Simulation summary

According to r²SCAN, Fe3Co3Si2 (R3m, #160) has a mean Bader charge on iron atoms of 0.23 e, a mean Bader charge on cobalt atoms of -0.29 e and a mean Bader charge on silicon atoms of 0.09 e. According to HSE, ScRuNOF6 (Cm, #8) has a theoretical smallest direct gap of 4.17 eV.